Simulation summary

Calculations on Pd₆VW in P6̄m2, hexagonal with r2SCAN meta-GGA yield a ħω_p (intraband, unscreened) of 3.80 eV, a lowest bare plasma energy over all polarisations of 2.23 eV, a ħω of the lowest plasmon of 8.93 eV, a solar energy absorption of an opaque layer of 36 %, a visible light transmittance of a 10 nm film of 12 % and a width of the photon-energy range with hyperbolic dispersion of 0.00 eV.

Calculations on In₃MgPd₃ in R3̄m, rhombohedral with r2SCAN meta-GGA yield a ħω_p (intraband, unscreened) of 7.14 eV, a lowest bare plasma energy over all polarisations of 7.06 eV, a ħω of the lowest plasmon of 11.53 eV, a plasmonic FOM (−Re ε/Im ε) at 633 nm of 0.97, a solar energy absorption of an opaque layer of 27 % and a visible light transmittance of a 10 nm film of 42 %.

With r2SCAN meta-GGA, we obtain for CuInIrSc in F4̄3m, cubic a ħω_p (intraband, unscreened) of 5.56 eV, a ħω of the lowest plasmon of 13.16 eV, a plasmonic FOM (−Re ε/Im ε) at 633 nm of 0.01, a solar energy absorption of an opaque layer of 42 %, a visible light transmittance of a 10 nm film of 35 % and an avg. Im ε_inter for λ from 800 to 2500 nm of 23.

With r2SCAN meta-GGA, we obtain for CuEuOSe in P4/nmm, tetragonal a ħω_p (intraband, unscreened) of 1.38 eV, a lowest bare plasma energy over all polarisations of 0.81 eV, a ħω of the lowest plasmon of 1.15 eV, a spectral width of the transmission window above the plasmon of 0.65 eV, a solar energy absorption of an opaque layer of 78 % and a visible light transmittance of a 10 nm film of 82 %.

With r2SCAN meta-GGA, we obtain for RhTiV₂ in F4̄3m, cubic a ħω_p (intraband, unscreened) of 4.19 eV, a ħω of the lowest plasmon of 10.00 eV, a solar energy absorption of an opaque layer of 37 %, a visible light transmittance of a 10 nm film of 11 % and an avg. Im ε_inter for λ from 800 to 2500 nm of 49.

Calculations on C14 Laves phase Tc₂Zr with r2SCAN meta-GGA yield a ħω_p (intraband, unscreened) of 3.89 eV, a lowest bare plasma energy over all polarisations of 3.77 eV, a ħω of the lowest plasmon of 10.49 eV, a plasmonic FOM (−Re ε/Im ε) at 633 nm of 0.26, a solar energy absorption of an opaque layer of 34 % and a visible light transmittance of a 10 nm film of 14 %.

Calculations on CoP2 in Pnnm with r2SCAN meta-GGA yield a ħω_p (intraband, unscreened) of 3.34 eV, a lowest bare plasma energy over all polarisations of 2.36 eV, a ħω of the lowest plasmon of 1.02 eV, an interband absorption onset energy of 1.30 eV, a spectral width of the transmission window above the plasmon of 0.28 eV and a solar energy absorption of an opaque layer of 57 %.

With r2SCAN meta-GGA, we obtain for Ag₃Mg₂S₆Sn in C2/m, monoclinic a ħω_p (intraband, unscreened) of 2.47 eV, a lowest bare plasma energy over all polarisations of 2.12 eV, a ħω of the lowest plasmon of 17.46 eV, a solar energy absorption of an opaque layer of 73 %, a visible light transmittance of a 10 nm film of 67 % and a width of the photon-energy range with hyperbolic dispersion of 0.15 eV.

Calculations on Y2Pt4CuSi3 in P-4m2 with r2SCAN meta-GGA yield a ħω_p (intraband, unscreened) of 4.38 eV, a lowest bare plasma energy over all polarisations of 2.96 eV, a ħω of the lowest plasmon of 17.83 eV, a plasmonic FOM (−Re ε/Im ε) at 633 nm of 0.08, a solar energy absorption of an opaque layer of 43 % and a visible light transmittance of a 10 nm film of 33 %.

With r2SCAN meta-GGA, we obtain for Sc8Ge3PS4 in R-3m a ħω_p (intraband, unscreened) of 3.10 eV, a lowest bare plasma energy over all polarisations of 3.05 eV, a ħω of the lowest plasmon of 17.93 eV, a solar energy absorption of an opaque layer of 58 %, a visible light transmittance of a 10 nm film of 34 % and a width of the photon-energy range with hyperbolic dispersion of 0.00 eV.

With r2SCAN meta-GGA, we obtain for Ba2PdZn6 in P-3m1 a ħω_p (intraband, unscreened) of 4.30 eV, a lowest bare plasma energy over all polarisations of 4.14 eV, a ħω of the lowest plasmon of 10.10 eV, a plasmonic FOM (−Re ε/Im ε) at 633 nm of 0.70, a solar energy absorption of an opaque layer of 33 % and a visible light transmittance of a 10 nm film of 32 %.

Calculations on Sc6As3P2Te in C2/m with r2SCAN meta-GGA yield a ħω_p (intraband, unscreened) of 3.20 eV, a lowest bare plasma energy over all polarisations of 3.05 eV, a ħω of the lowest plasmon of 17.31 eV, an interband absorption onset energy of 0.70 eV, a solar energy absorption of an opaque layer of 61 % and a visible light transmittance of a 10 nm film of 34 %.

With r2SCAN meta-GGA, we obtain for Ga₂Yb in P6₃/mmc, hexagonal a ħω_p (intraband, unscreened) of 2.37 eV, a lowest bare plasma energy over all polarisations of 1.50 eV, a ħω of the lowest plasmon of 13.76 eV, a solar energy absorption of an opaque layer of 43 %, a visible light transmittance of a 10 nm film of 10 % and a width of the photon-energy range with hyperbolic dispersion of 0.00 eV.

Calculations on TiPt6Al in P4/mmm with r2SCAN meta-GGA yield a ħω_p (intraband, unscreened) of 3.43 eV, a ħω of the lowest plasmon of 21.90 eV, a solar energy absorption of an opaque layer of 39 %, a visible light transmittance of a 10 nm film of 10 %, a width of the photon-energy range with hyperbolic dispersion of 0.00 eV and an avg. Im ε_inter for λ from 800 to 2500 nm of 34.

With r2SCAN meta-GGA, we obtain for Ca₃Ge₄Pt₂Rh₂ in Immm, orthorhombic a ħω_p (intraband, unscreened) of 3.16 eV, a lowest bare plasma energy over all polarisations of 2.43 eV, a ħω of the lowest plasmon of 15.16 eV, a plasmonic FOM (−Re ε/Im ε) at 633 nm of 0.24, a solar energy absorption of an opaque layer of 44 % and a visible light transmittance of a 10 nm film of 33 %.

Calculations on AgCl₄CsTl in Cmcm, orthorhombic with r²SCAN+rVV10 yield a ħω_p (intraband, unscreened) of 1.77 eV, a lowest bare plasma energy over all polarisations of 0.32 eV, a ħω of the lowest plasmon of 1.59 eV, a spectral width of the transmission window above the plasmon of 0.35 eV, a solar energy absorption of an opaque layer of 73 % and a visible light transmittance of a 10 nm film of 90 %.